Simulation summary

r²SCAN run on CuCoZr4As2 (Pm) finished: states at the Fermi level per eV per atom of its element (Zr 4d) = 0.82, states at the Fermi level per eV per atom of its element (Co 3d) = 0.65, states at the Fermi level per eV per atom of its element (Cu 3d) = 0.16, states at the Fermi level per eV per atom of its element (As 4s) = 0.009, states at the Fermi level per eV per atom of its element (As 4p) = 0.080
r²SCAN run on PtMoTa6 (I4/mmm) finished: states at the Fermi level per eV per atom of its element (Ta 5d) = 0.48, states at the Fermi level per eV per atom of its element (Mo 4d) = 0.42, states at the Fermi level per eV per atom of its element (Pt 5d) = 0.49
r²SCAN run on AlGaAuCa (Amm2) finished: states at the Fermi level per eV per atom of its element (Ca 3d) = 0.29, states at the Fermi level per eV per atom of its element (Au 5d) = 0.052, states at the Fermi level per eV per atom of its element (Ga 4s) = 0.028, states at the Fermi level per eV per atom of its element (Ga 4p) = 0.28, states at the Fermi level per eV per atom of its element (Al 3p) = 0.26
r²SCAN run on Sn3CuY (Pbcm) finished: states at the Fermi level per eV per atom of its element (Y 4d) = 0.65, states at the Fermi level per eV per atom of its element (Cu 3d) = 0.12, states at the Fermi level per eV per atom of its element (Sn 5s) = 0.048, states at the Fermi level per eV per atom of its element (Sn 5p) = 0.40
r²SCAN run on Ag5Au4Sb (P-1) finished: states at the Fermi level per eV per atom of its element (Ag 4d) = 0.040, states at the Fermi level per eV per atom of its element (Au 5d) = 0.064, states at the Fermi level per eV per atom of its element (Sb 5s) = 0.059, states at the Fermi level per eV per atom of its element (Sb 5p) = 0.42
r²SCAN run on CuLa2Ca (P4/mmm) finished: states at the Fermi level per eV per atom of its element (Ca 3d) = 0.52, states at the Fermi level per eV per atom of its element (La 5d) = 1.04, states at the Fermi level per eV per atom of its element (La 4f) = 0.098, states at the Fermi level per eV per atom of its element (Cu 3d) = 0.17
r²SCAN run on Rh5TiSc2Si2 (P4/mbm) finished: states at the Fermi level per eV per atom of its element (Sc 3d) = 0.37, states at the Fermi level per eV per atom of its element (Ti 3d) = 0.51, states at the Fermi level per eV per atom of its element (Rh 4d) = 0.29, states at the Fermi level per eV per atom of its element (Si 3p) = 0.22
r²SCAN run on CeMg3 (Fm-3m) finished: states at the Fermi level per eV per atom of its element (Ce 5d) = 0.90, states at the Fermi level per eV per atom of its element (Ce 4f) = 0.68
r²SCAN run on Al4GaRh (I41/amd) finished: states at the Fermi level per eV per atom of its element (Rh 4d) = 0.21, states at the Fermi level per eV per atom of its element (Ga 4s) = 0.023, states at the Fermi level per eV per atom of its element (Ga 4p) = 0.30, states at the Fermi level per eV per atom of its element (Al 3p) = 0.25
r²SCAN run on Zn6CuPt5 (P2/m) finished: states at the Fermi level per eV per atom of its element (Pt 5d) = 0.14, states at the Fermi level per eV per atom of its element (Cu 3d) = 0.059, states at the Fermi level per eV per atom of its element (Zn 3d) = 0.008
r²SCAN run on SnLa2 (I4/mmm) finished: states at the Fermi level per eV per atom of its element (La 5d) = 0.48, states at the Fermi level per eV per atom of its element (La 4f) = 0.054, states at the Fermi level per eV per atom of its element (Sn 5s) = 0.014, states at the Fermi level per eV per atom of its element (Sn 5p) = 0.14
r²SCAN run on RuOF (P41212) finished: states at the Fermi level per eV per atom of its element (Ru 4d) = 0.054, states at the Fermi level per eV per atom of its element (O 2p) = 0.014, states at the Fermi level per eV per atom of its element (F 2p) = 0.004
r²SCAN run on Ga7Ag2 (P-31m) finished: states at the Fermi level per eV per atom of its element (Ag 4d) = 0.080, states at the Fermi level per eV per atom of its element (Ga 4s) = 0.14, states at the Fermi level per eV per atom of its element (Ga 4p) = 0.26
r²SCAN run on Rh2FeB (Pnma) finished: states at the Fermi level per eV per atom of its element (Fe 3d) = 0.84, states at the Fermi level per eV per atom of its element (Rh 4d) = 0.30, states at the Fermi level per eV per atom of its element (B 2p) = 0.16
r2SCAN+rVV10 run on AgTe4Se7 (Cm) finished: states at the Fermi level per eV per atom of its element (Ag 4d) = 0.049, states at the Fermi level per eV per atom of its element (Te 5s) = 0.029, states at the Fermi level per eV per atom of its element (Te 5p) = 0.42, states at the Fermi level per eV per atom of its element (Se 4p) = 0.28
r2SCAN+rVV10 run on La2MnInSe5 (Cmc21) finished: states at the Fermi level per eV per atom of its element (La 5d) = 0.022, states at the Fermi level per eV per atom of its element (La 4f) = 0.007, states at the Fermi level per eV per atom of its element (Mn 3d) = 0.038, states at the Fermi level per eV per atom of its element (In 5s) = 0.088, states at the Fermi level per eV per atom of its element (In 5p) = 0.017, states at the Fermi level per eV per atom of its element (Se 4p) = 0.027
r²SCAN run on GaCo2Tb6 (Immm) finished: states at the Fermi level per eV per atom of its element (Tb 5d) = 0.55, states at the Fermi level per eV per atom of its element (Co 3d) = 0.42, states at the Fermi level per eV per atom of its element (Ga 4s) = 0.031, states at the Fermi level per eV per atom of its element (Ga 4p) = 0.30
r²SCAN run on Sc2SiSb (Cmcm) finished: states at the Fermi level per eV per atom of its element (Sc 3d) = 0.44, states at the Fermi level per eV per atom of its element (Si 3p) = 0.16, states at the Fermi level per eV per atom of its element (Sb 5s) = 0.001, states at the Fermi level per eV per atom of its element (Sb 5p) = 0.097
r²SCAN run on Sc6As2P3S (C2/m) finished: states at the Fermi level per eV per atom of its element (Sc 3d) = 0.27, states at the Fermi level per eV per atom of its element (As 4s) = 0.001, states at the Fermi level per eV per atom of its element (As 4p) = 0.059, states at the Fermi level per eV per atom of its element (P 3p) = 0.046, states at the Fermi level per eV per atom of its element (S 3p) = 0.035
r²SCAN run on Al2Ag2MgSr (P-3m1) finished: states at the Fermi level per eV per atom of its element (Sr 4d) = 0.58, states at the Fermi level per eV per atom of its element (Ag 4d) = 0.049, states at the Fermi level per eV per atom of its element (Al 3p) = 0.58
r²SCAN run on V7S8 (C2) finished: states at the Fermi level per eV per atom of its element (V 3d) = 1.37, states at the Fermi level per eV per atom of its element (S 3p) = 0.23
r2SCAN+rVV10 run on YLa3Sb2 (Immm) finished: states at the Fermi level per eV per atom of its element (La 5d) = 1.09, states at the Fermi level per eV per atom of its element (La 4f) = 0.092, states at the Fermi level per eV per atom of its element (Y 4d) = 1.00, states at the Fermi level per eV per atom of its element (Sb 5s) = 0.011, states at the Fermi level per eV per atom of its element (Sb 5p) = 0.080
r²SCAN run on SnLa8Ge5 (I-4) finished: states at the Fermi level per eV per atom of its element (La 5d) = 0.034, states at the Fermi level per eV per atom of its element (La 4f) = 0.003, states at the Fermi level per eV per atom of its element (Sn 5s) = 0.001, states at the Fermi level per eV per atom of its element (Sn 5p) = 0.010, states at the Fermi level per eV per atom of its element (Ge 4s) = 0.001, states at the Fermi level per eV per atom of its element (Ge 4p) = 0.009
r²SCAN run on CuPd2Ni8 (P-1) finished: states at the Fermi level per eV per atom of its element (Ni 3d) = 1.17, states at the Fermi level per eV per atom of its element (Pd 4d) = 0.50, states at the Fermi level per eV per atom of its element (Cu 3d) = 0.28
r²SCAN run on Nb4CaO8 (Cm) finished: states at the Fermi level per eV per atom of its element (Ca 3d) = 0.049, states at the Fermi level per eV per atom of its element (Nb 4d) = 0.56, states at the Fermi level per eV per atom of its element (O 2p) = 0.054
r²SCAN run on ZnPt3Fe (C2/c) finished: states at the Fermi level per eV per atom of its element (Fe 3d) = 0.54, states at the Fermi level per eV per atom of its element (Pt 5d) = 0.37, states at the Fermi level per eV per atom of its element (Zn 3d) = 0.010
r2SCAN+rVV10 run on Bi4Ag3PdBa2 (P-4m2) finished: states at the Fermi level per eV per atom of its element (Ba 5d) = 0.37, states at the Fermi level per eV per atom of its element (Pd 4d) = 0.51, states at the Fermi level per eV per atom of its element (Ag 4d) = 0.084, states at the Fermi level per eV per atom of its element (Bi 6s) = 0.032, states at the Fermi level per eV per atom of its element (Bi 6p) = 0.62
r2SCAN+U run on Ba2NiRuO6 (R-3m) finished: states at the Fermi level per eV per atom of its element (Ba 5d) = 0.091, states at the Fermi level per eV per atom of its element (Ni 3d) = 0.21, states at the Fermi level per eV per atom of its element (Ru 4d) = 2.19, states at the Fermi level per eV per atom of its element (O 2p) = 0.60
r²SCAN run on MnGa2 (P4/mmm) finished: states at the Fermi level per eV per atom of its element (Mn 3d) = 0.98, states at the Fermi level per eV per atom of its element (Ga 4s) = 0.012, states at the Fermi level per eV per atom of its element (Ga 4p) = 0.22
r²SCAN run on CuHoGe (P63/mmc) finished: states at the Fermi level per eV per atom of its element (Ho 5d) = 0.52, states at the Fermi level per eV per atom of its element (Cu 3d) = 0.070, states at the Fermi level per eV per atom of its element (Ge 4s) = 0.005, states at the Fermi level per eV per atom of its element (Ge 4p) = 0.12
r²SCAN run on Y2CF (P2/m) finished: states at the Fermi level per eV per atom of its element (Y 4d) = 0.17, states at the Fermi level per eV per atom of its element (C 2p) = 0.044, states at the Fermi level per eV per atom of its element (F 2p) = 0.012
r2SCAN+U run on RuMn3Sr6O14 (Amm2) finished: states at the Fermi level per eV per atom of its element (Sr 4d) = 0.002, states at the Fermi level per eV per atom of its element (Mn 3d) = 0.34, states at the Fermi level per eV per atom of its element (Ru 4d) = 0.13, states at the Fermi level per eV per atom of its element (O 2p) = 0.041